First-principles data

| Crystal | Symmetry | Theory | Volume of the unit cell [Å³] | Number of formula units Z |
|---|---|---|---|---|
| hexagonal FeNiPd | P-6m2 | HSE06 | 39.79 | 1 |